At the GGA-PBEsol level, the Ti-Co-Cu compound Ti₄CoCu (No. 123) shows a total magnetization of 0.27 μB per formula unit.

At the r2SCAN+U level, the lithium copper iron oxide Li₃CuFe₂O₆ (No. 12) shows a total magnetization of 0.00 μB per formula unit.

At the r²SCAN level, the strontium chromium gallium oxide Sr₃CrGaO₆ (No. 167) shows a total magnetization of 0.00 μB per formula unit.

At the r²SCAN level, Ti₇NbC₁₆O₄₈ (No. 2) (remark: the magnetic order is undecided) shows a total magnetization of 0.41 μB per formula unit.

According to GGA-PBE, YTaO₆Te (No. 4) has a total magnetization of 0.00 μB per formula unit.

According to r²SCAN, La6MgIn (Fm-3m) has a total magnetization of 0.00 μB per formula unit.

According to GGA-PBEsol, LiVAs (P4/nmm) has a total magnetization of 0.00 μB per formula unit.

At the r²SCAN level, sodamide (No. 15) shows a total magnetization of 0.00 μB per formula unit.

According to r²SCAN, the thorium tin carbide ThSnC₃ (No. 164) has a total magnetization of 0.00 μB per formula unit.

At the DFT-LDA level, the Ni-Pd compound Ni₇Pd₉ (No. 139) (remark: doubtful: a reported test of magnetic order or of stability may not show what is said of it; another spin order may be lower) shows a total magnetization of 8.09 μB per formula unit.

According to r2SCAN+rVV10, epsilon-InSe (P-6m2) has a total magnetization of 0.00 μB per formula unit.

At the r²SCAN level, CoZn13 (C2/m) shows a total magnetization of 0.00 μB per formula unit.

At the r2SCAN+rVV10 level, LuCuSe2 (P3m1) shows a total magnetization of 0.00 μB per formula unit.

According to DFT-LDA, HfMnIr2Co2Ga2 (P-4m2) has a total magnetization of 4.53 μB per formula unit.

At the HSE level, the barium strontium molybdenum oxide Ba₃SrMo₄O₁₆ (No. 1) shows a total magnetization of 0.00 μB per formula unit.

At the r2SCAN+rVV10 level, the cesium niobium technetium telluride Cs₂Nb₃Tc₃Te₆ (No. 174) shows a total magnetization of 0.00 μB per formula unit.